{"compound": "Sc5PS4", "space_group": "Immm", "method": "r2SCAN", "conventional cell volume [Å³]": 358.0, "number of formula units Z": 2}